Simulation summary

Task: estimate the DFT-r2SCAN result for NpAl₄ (Imma).
Answer: unit cell volume 379.8 Å³ and number of formula units Z 4

Q: What does DFT-r2SCAN give for AgSn₂Sb₃ (P3̄m1)?
A: The unit cell volume is 162.1 Å³, the number of formula units Z is 1 and the volume per atom is 27.02 Å³.